compound & symmetry & case & functional & remark & result \\
\hline
AgBiF4 & I41/amd & +1.6% (001) biaxial strain & r²SCAN+SOC & - & total energy per atom referenced to zero strain 2.812 meV/atom; half-trace of the in-plane stress tensor (compression negative) 1.842 GPa \\
CuCd2(PO4)2 & P-1 & - & r²SCAN & - & P–O nearest-neighbor distance 1.53 Å; Cu–O nearest-neighbor distance 1.92 Å; Cd–O nearest-neighbor distance 2.25 Å \\
I41md TaP(101) on P63mc AlN(10-10) & - & - & r²SCAN+rVV10 & this method failed a lab check: work of separation & ideal work of separation (W_sep) 1.95 J/m^2 \\
Ga2AlN2P & Imm2 & +1.5% (100) biaxial strain & PBEsol & - & lowest Γ-point phonon frequency excluding acoustic modes (imaginary reported as negative) 150.4 cm-1 \\
TaFe4Zn & F-43m & - & PBEsol & - & E_form -0.15 eV per atom \\
ZnO (zinc oxide) & P63mc & Zn_i center & r²SCAN with HSE06 band edges & further charges may be stable & transition level ε(+/2+) measured from the VBM 2.31 eV; transition level ε(+/2+) measured down from the CBM 0.13 eV; transition level ε(0/+) measured from the VBM 2.41 eV; transition level ε(0/+) measured down from the CBM 0.03 eV \\
Sc2Te2Se & C2/m & - & r²SCAN+rVV10 & - & calculated minimum vertical gap between the valence and conduction bands 0.90 eV \\
C9H10As2 & P21 & - & optB88-vdW & - & calculated lowest direct band-gap energy E_dir 3.135 eV \\
MnNiRhAl & F-43m & - & r²SCAN & - & Mn 3d partial density of states at the Fermi level per eV per Mn atom 0.12; Ni 3d partial density of states at the Fermi level per eV per Ni atom 0.23; Rh 4d partial density of states at the Fermi level per eV per Rh atom 0.28; Al 3p partial density of states at the Fermi level per eV per Al atom 0.21 \\
monoclinic hafnium oxide & - & Si_Hf–Li_i center & r²SCAN & - & complex binding energy for (Si_Hf–Li_i)⁺ formed from Si_Hf⁰ + Li_i⁺ (positive means attraction) 1.06 eV \\
KY(SO4)2 (potassium yttrium sulfate) & P-3 & - & r²SCAN shifted to the HSE06 gap & - & E_onset (direct absorption, α = 1/μm) 7.63 eV; calculated onset–gap separation (E_onset − E_gap) 0.03 eV; E_onset (direct absorption, α = 10/μm) 7.72 eV; direct absorption coefficient at 589 nm 0.00 per μm; ideal solar cell efficiency η (thickness L = 0.5 μm, direct absorption) 0.0 % \\
MgSnBr6 & R-3 & +1.5% (0001) biaxial strain & PBEsol & - & lowest Γ-point phonon frequency excluding acoustic modes (imaginary reported as negative) 47.14 cm-1 \\